r²SCAN shifted to the HSE06 gap predicts that orthorhombic Sm2TiO5 has a n(0) of 1.98, an optical dielectric constant of 3.94, an optical constant n at 589 nm of 2.02, an optical anisotropy Δn in the long-wavelength limit of 0.019, a birefringence at a wavelength of 589 nm of 0.019 and an Abbe number V_d of 37.
vdW-DF3-opt2 predicts that BaOsB (Pmmn) has a volumetric mass density of 7.32 g/cm³, an energy above the lowest-energy combination of other phases of 57 meV per atom and a DOS at the Fermi level of 1.07 per eV per atom.
r2SCAN predicts that Hf2GaN (P63/mmc, no. 194) (remark: metallic, and in good metals electrons carry most of the heat) has an electronic thermal conductivity from the Wiedemann–Franz law at 300 K of 33 W m⁻¹ K⁻¹, a ratio of bulk to shear moduli (K/G) of 1.54, a longitudinal sound velocity of 5.19 km s⁻¹, a transverse acoustic velocity of 3.06 km s⁻¹, a Debye-averaged speed of sound of 3.40 km s⁻¹, a Debye temperature of 407 K and a κ_min of 1.0 W m⁻¹ K⁻¹.
r²SCAN+rVV10 gives R-3m CdCN2(11-20) on P4mm BaTiO3(110) a work per unit area to separate the interface into two free surfaces of 1.11 J/m2, a shortest interfacial contact distance of 2.11 Å and an interface dipole of -0.132 eV.